DFT results

We ran vdW-DF-cx on K2Mn(SO4)2·2H2O in P-1 and found that its unit cell volume is 451.4 Å³ and its number of atoms in the cell is 38.

When B20 FeSi is calculated with r2SCAN, the unit cell volume (Z = 4) is 87.84 Å³.

We ran r2SCAN on YPd5As2 in Immm and found that its unit cell volume is 276.3 Å³, its number of atoms in the cell is 16 and its volume per atom is 17.27 Å³.

We ran r2SCAN+U on Ni3 O12 Si4 in P-1 and found that its unit cell volume is 222.7 Å³ and its number of atoms in the cell is 19.